Calculated properties

According to r²SCAN, CoGaSn [No. 216] has a unit cell volume of 203.2 Å³ and a number of formula units Z of 4. At the OFR2 level, Cu$_{2}$HfSSe$_{2}$ [No. 12] shows a volume of the unit cell (24 atoms) of 470.6 Å³ and a volume per atom of 19.61 Å³. At the r2SCAN+D3(BJ) level, Si$_{2}$Sb$_{2}$Te$_{3}$Se$_{3}$ [No. 1] shows a cell volume V of 294.6 Å³, a number of formula units Z of 1 and a volume per atom of 29.46 Å³. At the GGA-PBEsol level, NaBC [No. 194] shows a unit cell volume of 56.59 Å³ and a number of formula units Z of 2.